Computed values

Calculations on Ta3In in Pm-3n with LAK yield a conventional cell volume (8 atoms) of 156.4 Å³.

Calculations on Ca3Ga2O6 in R-3m with r2SCAN+rVV10 yield a unit cell volume (hexagonal axes, 99 atoms) of 1428 Å³.

With DFT (PBEsol), we obtain for WRu in R-3m a unit-cell volume (hexagonal axes, 6 atoms) of 87.71 Å³.

Calculations on SnSi4C5 in R3m with PET-OMAD-S (machine-learned potential) yield a unit cell volume (hexagonal axes) of 342.1 Å³, a number of formula units Z of 3 and a volume per atom of 11.40 Å³.

With DFT (r2SCAN), we obtain for Sb2ScAlO6 in R3m a unit cell volume (hexagonal axes, Z = 3) of 390.7 Å³ and a volume per atom of 13.02 Å³.

With DFT (PBEsol), we obtain for GeZrO3 in Pm-3m a unit cell volume of 68.28 Å³, a number of formula units Z of 1 and a volume per atom of 13.66 Å³.

With hybrid DFT (HSE06), we obtain for Rh2Ga2Ge in P-3m1 a unit-cell volume of 76.93 Å³ and a number of atoms in the cell of 5.

With DFT (r2SCAN), we obtain for ErSc3In2N6 in P3m1 a unit-cell volume (Z = 1) of 147.7 Å³ and a volume per atom of 12.30 Å³.

With DFT (PBEsol), we obtain for NbCoSi in F-43m a cell volume (12 atoms) of 173.3 Å³.

Calculations on CaAg5AlGa in Cmcm with PET-OMat-S (machine-learned potential) yield a conventional cell volume (32 atoms) of 607.5 Å³.

Calculations on ZnTe (zinc telluride) in F-43m with DFT (PBE) yield a volume of the conventional unit cell (8 atoms) of 236.0 Å³.

With PET-OMAD-S (machine-learned potential), we obtain for L21 TiCu2Al a unit cell volume (Z = 4) of 211.4 Å³.

Calculations on Ca in Im-3m with WC yield a unit cell volume of 80.86 Å³ and a number of atoms in the cell of 2.

Calculations on CaRuCl6 in C2/m with r2SCAN+rVV10 yield a cell volume V (Z = 2) of 458.9 Å³.

Calculations on ordered AlSe0.75S0.25 in P3m1 with PBE+D3 yield a volume of the unit cell of 194.8 Å³ and a number of atoms in the cell of 8.

With DFT-LDA, we obtain for MgSi2 in R-3m a cell volume V (hexagonal axes, 9 atoms) of 166.6 Å³.

With DFT (PBEsol), we obtain for BaSrNI in R3m a unit cell volume (hexagonal axes) of 342.0 Å³ and a number of atoms in the cell of 12.

With DFT-LDA, we obtain for Ca3Cu2O4Cl2 in I4/mmm a unit cell volume of 296.1 Å³ and a number of formula units Z of 2.

Calculations on CsRbLaPd5As2 in Cmcm with DFT (r2SCAN) yield a volume of the conventional unit cell of 968.4 Å³, a number of formula units Z of 4 and a volume per atom of 24.21 Å³.

With MACE-MPA-0 (machine-learned potential), we obtain for LaB6 (lanthanum hexaboride) in Pm-3m a unit-cell volume of 72.81 Å³, a number of formula units Z of 1 and a volume per atom of 10.40 Å³.

With r2SCAN+rVV10, we obtain for Tl2HgTe2 in I-42d a unit cell volume of 693.6 Å³, a number of formula units Z of 4 and a volume per atom of 34.68 Å³.

With BEEF-vdW, we obtain for Pt3Ni5 in I-4m2 a cell volume of 208.9 Å³, a number of formula units Z of 2 and a volume per atom of 13.06 Å³.

Calculations on CdMg3Te4 in Pm with DFT (PBEsol) yield a unit cell volume (8 atoms) of 268.6 Å³.

With hybrid DFT (HSE06), we obtain for Ag3Cd2AsO6 in C2/m a conventional cell volume (24 atoms) of 339.3 Å³.